Simulation summary

According to r²SCAN+U, Cu4GaAl7O16 (copper gallium aluminum oxide) [P2/m, #10] has a conventional cell volume of 264.6 Å³ and a number of atoms in the cell of 28.